First-principles data

With r2SCAN meta-GGA, we obtain for Gd4Fe3O12 (P-1) a volume of the unit cell (Z = 1) of 225.7 Å³ and a volume per atom of 11.88 Å³.
With SevenNet-l3i5 (machine-learned potential), we obtain for L10 silver antimony ditelluride a cell volume (Z = 1) of 115.0 Å³.
With HSE06+D3, we obtain for CaAgSeBr (R-3m) a volume of the unit cell (hexagonal axes, Z = 6) of 644.3 Å³ and a volume per atom of 26.85 Å³.
Calculations on RbZn4SbAs2 (P4/mmm) with r2SCAN meta-GGA yield a cell volume V (Z = 1) of 190.7 Å³.
With r2SCAN+U, we obtain for Li4Fe3Nb2V3O16 (P1) a unit cell volume of 292.0 Å³ and a number of formula units Z of 1.
With HSE06 hybrid DFT, we obtain for Au2GeSSe2 (Imm2) a unit cell volume (12 atoms) of 289.7 Å³ and a volume per atom of 24.15 Å³.
Calculations on W2S3Se (C2/m) with CHGNet 0.3.0+D3(BJ) (machine-learned potential) yield a volume of the unit cell of 437.6 Å³, a number of atoms in the cell of 24 and a volume per atom of 18.24 Å³.
With PET-MAD-S 1.6 (machine-learned potential), we obtain for kotulskite (palladium monotelluride) (P6_3/mmc) a unit-cell volume (Z = 2) of 87.60 Å³.
Calculations on Ni6GaGe2Sb (P2_1/c) with r2SCAN meta-GGA yield a cell volume of 526.4 Å³, a number of atoms in the cell of 40 and a volume per atom of 13.16 Å³.
Calculations on Mg3CdHfO6 (R3m) with r2SCAN meta-GGA yield a unit-cell volume (hexagonal axes) of 433.8 Å³ and a number of atoms in the cell of 33.
Calculations on SrMn(CO3)2 (P-31c) with r2SCAN+U yield a cell volume V (20 atoms) of 243.8 Å³.
With PET-OMat-S (machine-learned potential), we obtain for TiBiS2 (P-6m2) a volume of the unit cell of 87.93 Å³ and a number of formula units Z of 1.
Calculations on Zr2S3Te (P3m1) with r2SCAN+rVV10 yield a unit cell volume of 148.9 Å³, a number of atoms in the cell of 6 and a volume per atom of 24.81 Å³.
With SevenNet-0 (machine-learned potential), we obtain for Cs2TeO4 (I4/mmm) (remark: doubtful: it relaxed to a cell whose proportions differ from the given one's by over 8%) a volume of the conventional unit cell of 293.8 Å³ and a number of formula units Z of 2.
With r2SCAN meta-GGA, we obtain for Ge3SiO8 (Immm) a volume of the conventional unit cell (24 atoms) of 214.7 Å³.
With r2SCAN meta-GGA, we obtain for MoCoGa (F-43m) a cell volume of 173.9 Å³, a number of formula units Z of 4 and a volume per atom of 14.49 Å³.
With r2SCAN meta-GGA, we obtain for Nb(BF4)F4 (Fmm2) a volume of the conventional unit cell of 579.6 Å³ and a number of formula units Z of 4.
Calculations on Na2Pt (P6_3/mmc) with PET-OMat-S (machine-learned potential) yield a unit-cell volume (Z = 2) of 130.0 Å³.
Calculations on Sc2Ag (I4/mmm) with r2SCAN meta-GGA yield a volume of the unit cell of 129.5 Å³, a number of atoms in the cell of 6 and a volume per atom of 21.59 Å³.
With DFT (PBE), we obtain for Cu4TiS4 (R3m) a cell volume V (hexagonal axes) of 497.6 Å³, a number of formula units Z of 3 and a volume per atom of 18.43 Å³.
Calculations on SiCl3F (Pnma) with r2SCAN+rVV10 yield a unit-cell volume of 522.0 Å³ and a number of atoms in the cell of 20.
With MACE-MPA-0+D3(BJ) (machine-learned potential), we obtain for CH3BCl5NSi (P2_1/m) a unit-cell volume of 451.7 Å³ and a number of atoms in the cell of 24.
With r2SCAN meta-GGA, we obtain for Li4HoEr3S8 (R-3m) a unit-cell volume (hexagonal axes, Z = 3) of 958.1 Å³ and a volume per atom of 19.96 Å³.
Calculations on ZnGa2GeN4 (I-42m) with r2SCAN meta-GGA yield a volume of the conventional unit cell of 182.4 Å³ and a number of formula units Z of 2.
With r2SCAN+U, we obtain for V3O2(BO3) (P2_12_12) a unit cell volume of 355.7 Å³ and a number of formula units Z of 4.
With DFT (PBEsol), we obtain for Cd2SSe (R-3m) a unit-cell volume (hexagonal axes, 12 atoms) of 252.5 Å³.
With HSE06 hybrid DFT, we obtain for HfTaN (P4/nmm) a unit-cell volume (6 atoms) of 84.63 Å³ and a volume per atom of 14.11 Å³.
Calculations on CHN5Te3 (Cc) with rVV10 yield a unit cell volume of 705.0 Å³, a number of formula units Z of 4 and a volume per atom of 17.63 Å³.
With HSE06+D3, we obtain for caesium tetrachloromercurate (Cs2HgCl4) (Pnma) a unit cell volume of 965.7 Å³ and a number of formula units Z of 4.
Calculations on Rh3CuZn4 (I4/mmm) with r2SCAN meta-GGA yield a unit cell volume of 209.8 Å³, a number of atoms in the cell of 16 and a volume per atom of 13.11 Å³.
Calculations on FeSnAs (Pmn2_1) with r2SCAN+rVV10 yield a volume of the unit cell (6 atoms) of 112.0 Å³.
Calculations on CsY2TlTe4 (P-6m2) with HSE06 hybrid DFT yield a unit cell volume (Z = 1) of 297.0 Å³ and a volume per atom of 37.13 Å³.